Computed values

Q: What does r2SCAN+rVV10 give for HgPbS2 (P2_1/m)?
A: The conventional cell volume is 202.6 Å³, the number of formula units Z is 2 and the volume per atom is 25.33 Å³.

Q: What does SevenNet-0+D3(BJ) (machine-learned potential) give for tetragonal CHN?
A: The conventional cell volume (6 atoms) is 86.12 Å³.

Task: estimate the DFT-HSE06 result for ZnTe (F-43m).
Answer: conventional cell volume (Z = 4) 231.7 Å³

Task: estimate the r2SCAN+rVV10 result for Cu2F5 (C2/c).
Answer: conventional cell volume (28 atoms) 303.8 Å³

Q: What does DFT-HSE06 give for B4P3As (I-42m)?
A: The conventional cell volume (16 atoms) is 192.1 Å³.

Task: estimate the DFT-PBEsol result for Mo4W2TaHf (P4/mmm).
Answer: conventional cell volume (8 atoms) 128.9 Å³ and volume per atom 16.11 Å³

Task: estimate the DFT-r2SCAN result for La2Pd3Sn5 (Ibam).
Answer: conventional cell volume 943.2 Å³, number of atoms in the cell 40 and volume per atom 23.58 Å³

Task: estimate the DFT (LDA) result for matlockite (PbFCl) (P4/nmm).
Answer: conventional cell volume 113.4 Å³, number of atoms in the cell 6 and volume per atom 18.90 Å³

Task: estimate the DFT-r2SCAN result for Sn4Na2O9 (P-3c1).
Answer: conventional cell volume 369.9 Å³, number of formula units Z 2 and volume per atom 12.33 Å³

Q: What does DFT-r2SCAN give for AlGaN2 (Pmn2_1)?
A: The conventional cell volume is 87.08 Å³, the number of atoms in the cell is 8 and the volume per atom is 10.89 Å³.

Q: What does DFT-r2SCAN give for Zn2Co3 (P4_12_12)?
A: The conventional cell volume (Z = 4) is 239.8 Å³.

Task: estimate the MACE-MPA-0 (machine-learned potential) result for Zn7Mo (Fm-3m).
Answer: conventional cell volume 472.4 Å³, number of formula units Z 4 and volume per atom 14.76 Å³

Q: What does r2SCAN+rVV10 give for Y2Bi4S9 (C2/m)?
A: The conventional cell volume (Z = 2) is 780.3 Å³.

Task: estimate the DFT-r2SCAN result for Sn3Zn4CuP16O48 (P1).
Answer: conventional cell volume 938.9 Å³, number of formula units Z 1 and volume per atom 13.04 Å³

Task: estimate the DFT-PBEsol result for orthorhombic vanadia (Pmmn).
Answer: conventional cell volume 177.9 Å³ and number of formula units Z 2

Q: What does DFT-HSE06 give for MnK2I2Cl4 (I4/mmm)?
A: The conventional cell volume is 574.2 Å³, the number of atoms in the cell is 18 and the volume per atom is 31.90 Å³.

Q: What does revTPSS give for AlBP2 (Pmn2_1)?
A: The conventional cell volume (Z = 2) is 125.3 Å³.

Q: What does DFT-PBEsol give for AcLi3AsP (C2/m)?
A: The conventional cell volume is 459.6 Å³ and the number of formula units Z is 4.

Task: estimate the PET-OMat-S (machine-learned potential) result for Re3Si4 (I4/mmm).
Answer: conventional cell volume 186.4 Å³ and number of atoms in the cell 14

Q: What does SCAN give for Al6MoTi (Cmmm)?
A: The conventional cell volume is 241.3 Å³ and the number of formula units Z is 2.

Task: estimate the DFT-r2SCAN result for Zr3Si2 (P4/mbm).
Answer: conventional cell volume (10 atoms) 187.2 Å³ and volume per atom 18.72 Å³

Task: estimate the LDA+U result for CuF2 (cupric fluoride) (Pbca).
Answer: conventional cell volume (Z = 4) 120.3 Å³

Q: What does PET-OMat-S (machine-learned potential) give for A15 Ta3Ge (Pm-3n)?
A: The conventional cell volume is 139.2 Å³ and the number of atoms in the cell is 8.

Task: estimate the DFT-PBEsol result for CsTaCl6 (cesium hexachlorotantalate(V)) (R-3).
Answer: conventional cell volume (hexagonal axes, 24 atoms) 761.7 Å³